Cu | r2SCAN | spin polarisation of the current, negative for the minority spin: 0.00 % | lowest plasma frequency of any direction: 9.25 eV | highest plasma frequency of any direction: 9.25 eV | resistivity times mean free path: 6.6 10⁻¹⁶ Ω m² | resistivity times mean free path, along the best axis: 6.6 10⁻¹⁶ Ω m² | resistivity times mean free path, along the worst axis: 6.6 10⁻¹⁶ Ω m²